## Sc5Hf (C2/m, No. 12)
DFT-r2SCAN results
3d-projected electron count per Sc site in the occupied bands: 1.8
mean energy of the filled scandium 3d states measured from the Fermi level: -0.93 eV
5d-projected electron count per Hf site in the occupied bands: 3.2
mean energy of the filled hafnium 5d states measured from the Fermi level: -0.95 eV

## La2RhAg (R-3m, No. 166)
DFT-r2SCAN results
5d-projected electron count per La site in the occupied bands: 2.1
mean energy of the filled lanthanum 5d states measured from the Fermi level: -2.00 eV
4f-projected electron count per La site in the occupied bands: 0.2
mean energy of the filled lanthanum 4f states measured from the Fermi level: -2.06 eV
4d-projected electron count per Rh site in the occupied bands: 8.3
mean energy of the filled rhodium 4d states measured from the Fermi level: -2.60 eV

## Ba2Pd4SnBi3 (P-4m2, No. 115)
r2SCAN+rVV10 results
5p-projected electron count per Ba site in the occupied bands: 6.0
mean energy of the filled barium 5p states measured from the Fermi level: -13.58 eV
4d-projected electron count per Pd site in the occupied bands: 9.4
mean energy of the filled palladium 4d states measured from the Fermi level: -3.00 eV
5s-projected electron count per Sn site in the occupied bands: 1.6
mean energy of the filled tin 5s states measured from the Fermi level: -7.21 eV

## NiRh4In5 (P4/mmm, No. 123)
DFT-r2SCAN results
3d-projected electron count per Ni site in the occupied bands: 9.0
mean energy of the filled nickel 3d states measured from the Fermi level: -1.73 eV
4d-projected electron count per Rh site in the occupied bands: 8.5
mean energy of the filled rhodium 4d states measured from the Fermi level: -2.53 eV
5s-projected electron count per In site in the occupied bands: 1.0
mean energy of the filled indium 5s states measured from the Fermi level: -6.97 eV

## Mg6Ga5Sn (Immm, No. 71)
DFT-r2SCAN results
5p-projected electron count per Sn site in the occupied bands: 3.3
mean energy of the filled tin 5p states measured from the Fermi level: -3.28 eV

## HoTl (Pm-3m, No. 221)
DFT-r2SCAN results
5d-projected electron count per Ho site in the occupied bands: 2.1
mean energy of the filled holmium 5d states measured from the Fermi level: -2.22 eV
6s-projected electron count per Tl site in the occupied bands: 1.3
mean energy of the filled thallium 6s states measured from the Fermi level: -7.13 eV
6p-projected electron count per Tl site in the occupied bands: 2.2
mean energy of the filled thallium 6p states measured from the Fermi level: -2.23 eV

## HfTi2Mn (Immm, No. 71)
DFT-r2SCAN results
5d-projected electron count per Hf site in the occupied bands: 3.2
mean energy of the filled hafnium 5d states measured from the Fermi level: -1.88 eV
3d-projected electron count per Ti site in the occupied bands: 2.9
mean energy of the filled titanium 3d states measured from the Fermi level: -1.49 eV
3d-projected electron count per Mn site in the occupied bands: 6.0
mean energy of the filled manganese 3d states measured from the Fermi level: -1.41 eV

## CaYMg2 (Fm-3m, No. 225)
DFT-r2SCAN results
4d-projected electron count per Y site in the occupied bands: 2.6
mean energy of the filled yttrium 4d states measured from the Fermi level: -0.99 eV

## Ca4ZnCoSi4O14 (P-4)
r2SCAN+U results
2p-projected electron count per O site in the occupied bands: 5.2
DOS-weighted average of E − E_VBM over occupied O 2p states: -3.56 eV

## Mg3In2Ga2 (C2/m, No. 12)
DFT-r2SCAN results
5s-projected electron count per In site in the occupied bands: 1.4
mean energy of the filled indium 5s states measured from the Fermi level: -4.90 eV
5p-projected electron count per In site in the occupied bands: 2.2
mean energy of the filled indium 5p states measured from the Fermi level: -3.50 eV
4s-projected electron count per Ga site in the occupied bands: 1.5
mean energy of the filled gallium 4s states measured from the Fermi level: -5.82 eV

## C12H10Cl2N2 (P21/c, No. 14)
r2SCAN+rVV10 results
2p-projected electron count per C site in the occupied bands: 2.8
DOS-weighted average of E − E_VBM over occupied C 2p states: -4.72 eV
1s-projected electron count per H site in the occupied bands: 0.7
DOS-weighted average of E − E_VBM over occupied H 1s states: -5.55 eV
2p-projected electron count per N site in the occupied bands: 3.6
DOS-weighted average of E − E_VBM over occupied N 2p states: -3.12 eV

## ordered Ba0.2Ca0.8Se (C2/m, No. 12)
r2SCAN+rVV10 results
5p-projected electron count per Ba site in the occupied bands: 6.0
DOS-weighted average of E − E_VBM over occupied Ba 5p states: -11.87 eV
4p-projected electron count per Se site in the occupied bands: 5.4
DOS-weighted average of E − E_VBM over occupied Se 4p states: -1.38 eV